Simulation summary

PET-MAD-S 1.6 (machine-learned potential) predicts that CaSb2O6 (C2/m) has a conventional cell volume (Z = 2) of 252.9 Å³.
LDA gives InZrMg (P4/nmm) a conventional cell volume (6 atoms) of 128.1 Å³.
HSE06 predicts that Cd2SO6H2 (C2/c) has a conventional cell volume of 528.0 Å³ and a number of atoms in the cell of 44.
LDA predicts that Sc6Mg2O (Fm-3m) has a conventional cell volume of 699.8 Å³ and a number of atoms in the cell of 36.
r2SCAN predicts that Co2HfP2 (I4/mmm) has a conventional cell volume of 124.6 Å³ and a number of atoms in the cell of 10.
r2SCAN+rVV10 gives CH6MnN10 (P2_1/c) a conventional cell volume (72 atoms) of 764.6 Å³ and a volume per atom of 10.62 Å³.
rVV10 predicts that AlCuNiTi (P6_3mc) has a conventional cell volume of 111.5 Å³ and a number of formula units Z of 2.
PET-OMAD-S (machine-learned potential) gives CdSnSe2 (R-3m) a conventional cell volume (hexagonal axes) of 291.8 Å³ and a number of atoms in the cell of 12.
r2SCAN predicts that ScNa3Sb2S6 (C2/m) has a conventional cell volume (24 atoms) of 526.1 Å³ and a volume per atom of 21.92 Å³.
MACE-MPA-0 (machine-learned potential) predicts that Hf3CN (R32) has a conventional cell volume (hexagonal axes) of 431.0 Å³ and a number of formula units Z of 6.
r2SCAN+rVV10 predicts that Cs2GeSe3 (C2/m) has a conventional cell volume of 887.0 Å³, a number of atoms in the cell of 24 and a volume per atom of 36.96 Å³.
PBE gives Zn2CdO3 (P3m1) a conventional cell volume (12 atoms) of 164.6 Å³.